Calculated properties

We ran GGA-PBEsol on LaPtSbO6 (space group P-31m) and found that its hole effective mass (harmonic mean over directions) is 2.574 m0 and its energy relative to the P312 ordering is 52.14 meV per atom. When Na2MnSnI6 (space group R3) is calculated with GGA-PBEsol, the hole effective mass (harmonic mean over directions) is 0.515 m0, the shear modulus (VRH average) is 7.89 GPa, the VRH Young's modulus is 20.99 GPa, the elastic stiffness constant C11 is 29.57 GPa, the elastic stiffness constant C12 is 14.50 GPa and the elastic stiffness constant C13 is 16.83 GPa. We ran r2SCAN-L on SrSiAs2 (space group I-42d) and found that its hole effective mass (harmonic mean over directions) is 0.316 m0. When trigonal KGeP (space group #156) is calculated with r²SCAN, the hole effective mass (harmonic mean over directions) is 0.412 m0. We ran r2SCAN+rVV10 on HgAlBr4 (space group P-1) and found that its hole effective mass (harmonic mean over directions) is 1.161 m0. We ran v2-sregTM on B6As5Sb (space group Pm) and found that its hole effective mass (harmonic mean over directions) is 0.239 m0 and its median of the optical transition energies is 5.458 eV. We ran GGA-PBEsol on Hf2ZrTiO8 (space group C2/m) (+1.5% biaxial strain in the (001) plane, other dimensions held) and found that its hole effective mass (harmonic mean over directions) is 2.203 m0, its E_strained − E_unstrained is 7.860 meV per atom and its mean biaxial stress (tension positive) is 7.371 GPa. When CdBH5 (space group C2/c) (-1.5% biaxial strain in the (001) plane, other dimensions held) is calculated with SOGGA, the hole effective mass (harmonic mean over directions) is 0.777 m0, the E_strained − E_unstrained is 0.867 meV per atom and the mean biaxial stress (tension positive) is -0.693 GPa. We ran r2SCAN+D3(BJ) on triclinic Mg2V2O7 (remark: doubtful) and found that its hole effective mass (harmonic mean over directions) is 3.054 m0. We ran GGA-PBEsol on rhombohedral Be5STe4 (space group #160) and found that its hole effective mass (harmonic mean over directions) is 0.307 m0. We ran r²SCAN on trigonal YGa4AlAs6 (space group #156) and found that its hole effective mass (harmonic mean over directions) is 0.257 m0. When α-KrF2 (at 1 GPa) is calculated with rVV10 (remark: doubtful), the hole effective mass (harmonic mean over directions) is 2.649 m0. We ran PBEsol+U on tetragonal NaCaAsO4 (space group #82) (remark: doubtful) and found that its hole effective mass (harmonic mean over directions) is 9.021 m0. When cubic ZrAuGa (space group #216) is calculated with r²SCAN, the hole effective mass (harmonic mean over directions) is 0.556 m0, the shear modulus (VRH average) is 54.28 GPa, the VRH Young's modulus is 142.8 GPa, the elastic stiffness constant C11 is 180.2 GPa, the elastic stiffness constant C12 is 103.4 GPa and the elastic stiffness constant C44 is 68.45 GPa. We ran r²SCAN on monoclinic Sn2Ta2O7 (space group #12) and found that its hole effective mass (harmonic mean over directions) is 0.888 m0. We ran r²SCAN on cubic K2TiPoO6 (space group #225) (remark: doubtful) and found that its hole effective mass (harmonic mean over directions) is 1.302 m0. When cubic ScNiAs (space group #216) is calculated with GGA-PBEsol, the hole effective mass (harmonic mean over directions) is 0.307 m0, the shear modulus (VRH average) is 74.78 GPa, the VRH Young's modulus is 188.2 GPa, the elastic stiffness constant C11 is 222.4 GPa and the elastic stiffness constant C12 is 83.29 GPa. When trigonal Ba4TaNbO9 (space group #158) is calculated with GGA-PBEsol, the hole effective mass (harmonic mean over directions) is 2.892 m0. When orthorhombic Cd2ZnTe3 (space group #36) is calculated with r2SCAN+rVV10, the hole effective mass (harmonic mean over directions) is 0.260 m0. We ran mBEEF on trigonal MgCd2Zn3Te6 (space group #156) and found that its hole effective mass (harmonic mean over directions) is 0.332 m0. When CdHgZn2Te4 (space group I-4) is calculated with DFT-LDA, the hole effective mass (harmonic mean over directions) is 0.116 m0. We ran GGA-PBEsol on LuScV2O8 (space group I-4m2) and found that its hole effective mass (harmonic mean over directions) is 5.252 m0, its shear modulus (VRH average) is 53.19 GPa, its VRH Young's modulus is 142.9 GPa, its maximum zone-centre vibrational frequency of the computational cell is 924.4 cm⁻¹, its ΔH_mix relative to ScVO4 (I41/amd) and LuVO4 (I41/amd) is 7.329 meV per atom and its νH is 0.344. We ran GGA-PBEsol on orthorhombic YInMn2O7 (space group #74) (remark: doubtful) and found that its hole effective mass (harmonic mean over directions) is 2.085 m0. We ran r²SCAN on orthorhombic In3TaO4 (space group #44) (remark: doubtful) and found that its hole effective mass (harmonic mean over directions) is 1.253 m0. We ran MS2 on rhombohedral TlAlPAs (space group #160) and found that its hole effective mass (harmonic mean over directions) is 0.112 m0. We ran GGA-PBEsol on cubic Tl2NaRhF6 (space group #225) (remark: doubtful) and found that its hole effective mass (harmonic mean over directions) is 7.763 m0. We ran r²SCAN on 3R-LaCuO2 (+1.5% biaxial strain in the (11-20) plane) (remark: doubtful) and found that its hole effective mass (harmonic mean over directions) is 2.107 m0. We ran DFT-LDA on tetragonal Mg2CdZnSe4 (space group #121) and found that its hole effective mass (harmonic mean over directions) is 0.329 m0. We ran GGA-PBEsol on AgBSnO4 (space group I-4) (remark: doubtful) and found that its hole effective mass (harmonic mean over directions) is 2.557 m0. We ran rVV10 on monoclinic Cd2MnI2Cl4 (space group #12) (remark: doubtful) and found that its hole effective mass (harmonic mean over directions) is 1.213 m0. We ran rVV10 on an isolated sheet of trigonal SnZnSSe (space group #156) (1 layer) and found that its hole effective mass (harmonic mean over directions) is 2.011 m0. When NaCu2InTiSe4 (space group P-42m) (on the lattice of Cu2AgInTiSe4) is calculated with r²SCAN, the hole effective mass (harmonic mean over directions) is 1.378 m0.